Computed values

With r²SCAN+rVV10, we obtain for F-43m CdS(110) on Fm-3m Cs2ZrCl6(110) an interfacial work of separation of 0.143 J/m², a minimum interfacial distance of 2.92 Å and an interface dipole potential of 0.357 eV.
With SevenNet-0 (machine-learned potential), we obtain for InAsO4 in I41/amd a K$_0$ of 127 GPa.